Calculations on LiSrPO₄ (space group P6₃) with r²SCAN yield a conventional cell volume (42 atoms) of 538.9 Å³.
Calculations on PtCu₂ (space group P3̄m1) with PET-OMat-S (machine-learned potential) yield a unit cell volume (Z = 1) of 39.95 Å³.
With GGA-PBEsol, we obtain for CuAu-type InGaP₂ a volume of the unit cell of 90.66 Å³ and a number of formula units Z of 1.
Calculations on HfSeTe (space group P3m1) with rVV10 yield a volume of the conventional unit cell (Z = 3) of 256.0 Å³ and a volume per atom of 28.45 Å³.
Calculations on rock-salt CaSe with r²SCAN yield a volume of the conventional unit cell (Z = 4) of 209.8 Å³.
With r²SCAN+rVV10, we obtain for 1T-ZrS₂ a volume of the unit cell (Z = 1) of 68.52 Å³.
With GFN1-xTB (tight binding), we obtain for SnGe₅ (space group P2₁/m) a cell volume V (Z = 2) of 306.0 Å³ and a volume per atom of 25.50 Å³.
Calculations on Y₃AgZn₂ (space group P4/mmm) with HISS yield a unit cell volume of 140.7 Å³ and a number of atoms in the cell of 6.
With AM05, we obtain for B2 ScAu a conventional cell volume of 37.36 Å³ and a number of formula units Z of 1.
With PBE+U, we obtain for Na6Mn2O7 (space group Pc) a volume of the conventional unit cell of 436.2 Å³ and a number of atoms in the cell of 30.
With LDA, we obtain for ZnB₂CSi (space group Pmn2₁) a volume of the conventional unit cell (10 atoms) of 120.6 Å³.
Calculations on Cd₂MgSe₂Te (space group Immm) with GGA-PBEsol yield a conventional cell volume of 279.8 Å³, a number of formula units Z of 2 and a volume per atom of 23.32 Å³.
With BLYP, we obtain for tetragonal SrZrO₃ (space group I4/mcm) a unit cell volume (20 atoms) of 292.7 Å³ and a volume per atom of 14.63 Å³.
Calculations on RbLiCdTe₂ (space group I4̄m2) with LDA yield a volume of the unit cell (Z = 2) of 296.9 Å³.
With r²SCAN, we obtain for CaPtGaSn (space group Amm2) a unit cell volume of 333.4 Å³ and a number of atoms in the cell of 16.
Calculations on AgIn₅ (space group Cmmm) with PET-OMat-S (machine-learned potential) (remark: doubtful: it relaxed to a cell whose proportions differ from the given one's by over 8%) yield a cell volume V of 306.9 Å³ and a number of formula units Z of 2.